Simulation summary

| Crystal | Space group | Theory | Result |
|---|---|---|---|
| CuMgCrTe$_{3}$ | P3m1 | r2SCAN+rVV10 | unit-cell volume (72 atoms) 1724 Å³; volume per atom 23.95 Å³ |
| Pd$_{3}$Te$_{2}$ | R32 | hybrid DFT (HSE06) | unit cell volume (hexagonal axes) 320.1 Å³; number of atoms in the cell 15 |
| LiMnCrSe$_{2}$ | P$\bar{4}$m2 | DFT (r2SCAN) | volume of the conventional unit cell (5 atoms) 106.9 Å³ |
| lithium tungstate (Li$_{2}$WO$_{4}$) | Fd$\bar{3}$m | PBE0 | unit cell volume 607.0 Å³; number of formula units Z 8 |